Simulation summary

When substitutional Si on the N site in β-tricalcium dinitride is calculated with HSE (remark: further charges may be stable), the (+1/0) thermodynamic transition level above the valence band edge is 0.62 eV and the (+1/0) thermodynamic transition level below the conduction band edge is 1.10 eV. When substitutional Mn on the Li site in LiCuO [No. 139] is calculated with r2SCAN with HSE06 band edges, the (+1/0) thermodynamic transition level above the valence band edge is 1.73 eV and the (+1/0) thermodynamic transition level below the conduction band edge is 0.56 eV. When substitutional Ba on the K site in K$_6$Si$_2$O$_7$ [No. 14] (4e site (0.29, 0.53, 0.05)) is calculated with r2SCAN with HSE06 band edges (remark: further charges may be stable), the (+1/0) thermodynamic transition level above the valence band edge is 5.11 eV and the (+1/0) thermodynamic transition level below the conduction band edge is 0.14 eV. When a native Al interstitial in monoclinic GaAlO$_3$ [No. 12] is calculated with r2SCAN with HSE06 band edges (remark: further charges may be stable), the (+3/+1) thermodynamic transition level above the valence band edge is 3.77 eV and the (+3/+1) thermodynamic transition level below the conduction band edge is 1.37 eV. We ran r2SCAN with HSE06 band edges on interstitial Mo in Pr2MoB2O9 [P-1] (remark: further charges may be stable; 4f levels left out) and found that its (+6/+5) thermodynamic transition level above the valence band edge is 0.81 eV and its (+6/+5) thermodynamic transition level below the conduction band edge is 3.92 eV. We ran r2SCAN+rVV10 with HSE06 band edges on substitutional Al on the As site in diarsenic triselenide [No. 62] (Wyckoff 4c, x = 0.37, y = 0.25, z = 0.96) (remark: further charges may be stable; The perfect crystal gains by a distortion that a defect or a carrier set off in another calculation, so it is probably unstable at 0 K, and these numbers are for the undistorted form) and found that its (0/−2) thermodynamic transition level above the valence band edge is 1.14 eV and its (0/−2) thermodynamic transition level below the conduction band edge is 0.14 eV. When a Ta antisite on the Ca site in calcium pyrotantalate [No. 12] is calculated with HSE (remark: further charges may be stable), the (+3/+2) thermodynamic transition level above the valence band edge is 3.83 eV, the (+3/+2) thermodynamic transition level below the conduction band edge is 2.42 eV, the (+2/0) thermodynamic transition level above the valence band edge is 5.07 eV, the (+2/0) thermodynamic transition level below the conduction band edge is 1.18 eV, the (0/−1) thermodynamic transition level above the valence band edge is 5.25 eV and the (0/−1) thermodynamic transition level below the conduction band edge is 1.00 eV. We ran DD-RSH-CAM on substitutional Si on the Ga site in InGa$_3$O$_6$ [No. 2] (on the 2i (0.11, 0.17, 0.71) site) (remark: further charges may be stable) and found that its (+1/0) thermodynamic transition level above the valence band edge is 5.19 eV and its (+1/0) thermodynamic transition level below the conduction band edge is 0.03 eV.